Within HISS, the (010) surface of MgZn3SeTe3 [Cm] (6.4 Å film) is found to have a calculated electronic band gap of 3.3 eV.
Within HSE06, K5H4F [No. 71] is found to have a calculated electronic band gap of 4.7 eV.